Calculated properties

Ge1 Pt1 Se1 (Pca2_1)
functional: rev-vdW-DF2
volume of the conventional unit cell (12 atoms): 230.2 Å³

Lu1 Sc5 Te10 Tl2 (Pm)
functional: HSE06
conventional cell volume (Z = 1): 588.6 Å³